compound & symmetry & functional & remark & result \\
\hline
Sn2GeSi & Pmm2 & SevenNet-0 (machine-learned potential) & doubtful: it relaxed to a cell whose proportions differ from the given one's by over 8% & conventional cell volume (4 atoms) 113.2 Å³ \\
TlThTe & #129 & DFT (PBEsol) & - & unit-cell volume (6 atoms) 172.6 Å³ \\
In6Bi2SbSe3 & C2/m & PET-MAD-S 1.6 (machine-learned potential) & - & volume of the conventional unit cell (Z = 2) 658.6 Å³ \\
YGa3Ge & #12 & r2SCAN meta-GGA & - & unit cell volume 787.2 Å³; number of formula units Z 8 \\
trifluorophenylboronic acid & #14 & r²SCAN+rVV10 & - & volume of the unit cell (64 atoms) 609.3 Å³ \\
Mg2B2C & #12 & MS1 & doubtful & cell volume (Z = 2) 133.7 Å³ \\
cubic BAs & F-43m & r2SCAN meta-GGA & - & unit cell volume (8 atoms) 109.7 Å³; volume per atom 13.71 Å³ \\
Pb2GaCl7 & #11 & r²SCAN+rVV10 & - & volume of the unit cell (20 atoms) 570.2 Å³; volume per atom 28.51 Å³ \\
Ba2B5O9Cl & #9 & r2SCAN meta-GGA & - & volume of the conventional unit cell 913.9 Å³; number of atoms in the cell 68 \\
Ti4AuIn3 & #123 & DFT (PBEsol) & - & volume of the conventional unit cell 143.2 Å³; number of atoms in the cell 8 \\
orthorhombic molybdenum hemicarbide & - & r2SCAN meta-GGA & - & cell volume V 148.9 Å³; number of formula units Z 4; volume per atom 12.41 Å³ \\
ScZrRuFe & #216 & PET-OMat-S (machine-learned potential) & - & unit cell volume 260.2 Å³; number of atoms in the cell 16; volume per atom 16.26 Å³ \\
NiTeO4 & #14 & HSE06 hybrid DFT & - & unit cell volume 131.4 Å³; number of formula units Z 2 \\
Lu2HgSiO6 & #2 & r²SCAN+rVV10 & - & unit cell volume (20 atoms) 256.6 Å³ \\
Ag4SrSb2 & #166 & MS-B86bl & - & unit cell volume (hexagonal axes) 493.7 Å³; number of atoms in the cell 21; volume per atom 23.51 Å³ \\
AcLuSe3 & #63 & MACE-MPA-0 (machine-learned potential) & - & cell volume V (Z = 4) 564.3 Å³ \\
Y4Al4Ge3Si & #38 & PET-MAD-S 1.6 (machine-learned potential) & - & unit cell volume 483.3 Å³; number of formula units Z 2 \\
VPd & Pnma & DFT (PBEsol) & - & unit-cell volume 218.7 Å³; number of formula units Z 8 \\
lithium iron(II) phosphate & #148 & DFT (PBE) & not the ground state & conventional cell volume (hexagonal axes) 494.7 Å³; number of atoms in the cell 42 \\
PbYbCuSe3 & #62 & r2SCAN meta-GGA & - & volume of the unit cell 580.8 Å³; number of formula units Z 4 \\
SnC7 & P-43m & vdW-DF-cx & - & volume of the conventional unit cell 64.87 Å³; number of formula units Z 1 \\
TiIn3N4 & #221 & DFT (PBE) & - & conventional cell volume 98.68 Å³; number of formula units Z 1; volume per atom 12.33 Å³ \\
Y2Zn5Al3 & #72 & r2SCAN meta-GGA & - & unit cell volume (40 atoms) 726.4 Å³; volume per atom 18.16 Å³ \\
Ca5Rh & #62 & r²SCAN+rVV10 & - & unit cell volume 811.9 Å³; number of atoms in the cell 24; volume per atom 33.83 Å³ \\
Na5SnTe & P4/mmm & r2SCAN meta-GGA & - & cell volume V 208.1 Å³; number of atoms in the cell 7 \\
wurtzite-stannite Ag2HgSnSe4 & - & SevenNet-0 (machine-learned potential) & - & volume of the conventional unit cell (Z = 2) 467.5 Å³ \\
BiGeOsO6 & P312 & r2SCAN meta-GGA & - & volume of the unit cell (9 atoms) 112.6 Å³ \\
rock-salt strontium monotelluride & - & r²SCAN+rVV10, at 300 K with vibrations & - & volume of the conventional unit cell 300.1 Å³; number of atoms in the cell 8 \\
Ti2Ru4RhAl3 & #99 & PET-OMat-S (machine-learned potential) & - & cell volume 140.2 Å³; number of atoms in the cell 10 \\
ScCl2Br & #12 & r²SCAN+D3(BJ) & - & unit cell volume 436.4 Å³; number of atoms in the cell 16 \\
InAl3P3Sb & #25 & r2SCAN meta-GGA & - & unit cell volume (8 atoms) 190.2 Å³ \\
TaIrCo2 & P4/mmm & DFT (PBE) & - & cell volume 52.57 Å³; number of formula units Z 1 \\